{"formula": "YMgPd₅Si₂", "sg": "P4/mmm", "xc": "r2SCAN", "formation energy from the elements [eV/atom]": -0.8}
{"formula": "La₂NiCu₃Sb₄", "sg": "P4̄m2", "xc": "r2SCAN", "formation energy from the elements [eV/atom]": -0.6}
{"formula": "La₂Zr₃O₉", "sg": "P1̄", "xc": "r2SCAN", "formation energy from the elements [eV/atom]": -3.8}
{"formula": "Sr2YScSe4", "sg": "P2/m", "xc": "r2SCAN+rVV10", "formation energy from the elements [eV/atom]": -2.1}
{"formula": "Y₂PdS", "sg": "Cmcm", "xc": "r2SCAN", "formation energy from the elements [eV/atom]": -1.6}
{"formula": "CoCrSe₂", "sg": "Pmm2", "xc": "r2SCAN+rVV10", "formation energy from the elements [eV/atom]": -0.4}
{"formula": "Ba₂Zn₃CdO₆", "sg": "C2", "xc": "WC", "formation energy from the elements [eV/atom]": -1.9}
{"formula": "TaIrCo", "sg": "P6₃/mmc", "xc": "RPA@r2SCAN", "remark": "doubtful: it includes the strain energy of another functional's geometry", "formation energy from the elements [eV/atom]": -0.4}
{"formula": "La4Cu3MoO12", "sg": "P21/m", "xc": "r2SCAN+U", "formation energy from the elements [eV/atom]": -2.6}
{"formula": "LiAgAl2Se4", "sg": "I-42m", "xc": "LDA", "remark": "doubtful: it includes the strain energy of another functional's geometry", "formation energy from the elements [eV/atom]": -0.8}
{"formula": "Rb2CdSiS4", "sg": "Fddd", "xc": "r2SCAN+rVV10", "formation energy from the elements [eV/atom]": -1.1}
{"formula": "V₂Cr₃Si₃", "sg": "Ibam", "xc": "r2SCAN", "formation energy from the elements [eV/atom]": -0.4}
{"formula": "Pt₃In", "sg": "Cmmm", "xc": "r2SCAN", "formation energy from the elements [eV/atom]": -0.3}
{"formula": "BaAuAs", "sg": "P63/mmc", "xc": "MACE-MPA-0 (machine-learned potential)", "formation energy from the elements [eV/atom]": -0.9}
{"formula": "BaCoTe2O8", "sg": "C2/m", "xc": "r2SCAN+U", "formation energy from the elements [eV/atom]": -1.5}
{"formula": "Y4PbS2", "sg": "Cmcm", "xc": "r2SCAN", "formation energy from the elements [eV/atom]": -1.6}
{"formula": "Ta2Mo4C3N3", "sg": "Cm", "xc": "r2SCAN", "formation energy from the elements [eV/atom]": -0.6}
{"formula": "RbCaMnCl₆", "sg": "C2", "xc": "r2SCAN+U+rVV10", "formation energy from the elements [eV/atom]": -2.0}
{"formula": "Y₅P₄S", "sg": "Immm", "xc": "HSE06", "formation energy from the elements [eV/atom]": -2.0}
{"formula": "HgMg₃S₂Te₂", "sg": "R3m", "xc": "PBEsol", "formation energy from the elements [eV/atom]": -0.9}
{"formula": "AlGePo", "sg": "R3̄m", "xc": "r2SCAN+rVV10", "formation energy from the elements [eV/atom]": -0.2}
{"formula": "SrCaZn₂O₂Te₂", "sg": "P3m1", "xc": "r2SCAN", "formation energy from the elements [eV/atom]": -1.8}
{"formula": "Rh₂GeS₅", "sg": "P1̄", "xc": "r2SCAN+rVV10", "formation energy from the elements [eV/atom]": -0.5}
{"formula": "Sn3Pb3Se5Te", "sg": "P3m1", "xc": "SCAN+rVV10", "formation energy from the elements [eV/atom]": -0.4}
{"formula": "CuHg", "sg": "Cmcm", "case": "spin-restricted", "xc": "r2SCAN", "formation energy from the elements [eV/atom]": 0.2}
{"formula": "SrAgScS₃", "sg": "P2₁/m", "xc": "r2SCAN", "formation energy from the elements [eV/atom]": -1.7}
{"formula": "perovskite LaInO₃", "xc": "PBE+D3", "formation energy from the elements [eV/atom]": -2.6}
{"formula": "Fr₂NaHoCl₆", "sg": "Fm3̄m", "xc": "r2SCAN+rVV10", "formation energy from the elements [eV/atom]": -2.5}
{"formula": "VMn2NiP2", "sg": "Pmc21", "xc": "r2SCAN", "formation energy from the elements [eV/atom]": -0.7}
{"formula": "SrCu₂", "sg": "I4₁/amd", "xc": "MS1", "formation energy from the elements [eV/atom]": 0.0}
{"formula": "MgCu₅Ga₇", "sg": "Imm2", "xc": "r2SCAN", "formation energy from the elements [eV/atom]": -0.1}
{"formula": "C11H14ClNO", "sg": "P-1", "xc": "r2SCAN+rVV10", "formation energy from the elements [eV/atom]": -0.2}